Crystal	Space group	Functional	Result
D022 Al3Nb	-	PBEsol+DMFT	Sommerfeld constant 1.524 mJ/(mol K²)
intermetallic Y2RuIrAl	Imm2	r²SCAN	E above hull 0.0 meV atom⁻¹; crystal binding energy relative to isolated atoms 5.82 eV atom⁻¹; DOS(EF) 0.47 per eV per atom; bare Sommerfeld coefficient 5.60 mJ/(mol K²); ρ 8.25 g/cm3; formation energy with SOC -0.761 eV atom⁻¹
intermetallic Mn2Cu3Au4	C2/m	r²SCAN	E above hull 34 meV atom⁻¹; crystal binding energy relative to isolated atoms 3.70 eV atom⁻¹; DOS(EF) 0.28 per eV per atom; bare Sommerfeld coefficient 5.94 mJ/(mol K²); ρ 13.39 g/cm3; formation energy with SOC -0.182 eV atom⁻¹
Sc3Zr2In	Pmc21	r²SCAN	E above hull 106 meV atom⁻¹; crystal binding energy relative to isolated atoms 4.46 eV atom⁻¹; DOS(EF) 0.68 per eV per atom; bare Sommerfeld coefficient 9.60 mJ/(mol K²); ρ 5.09 g/cm3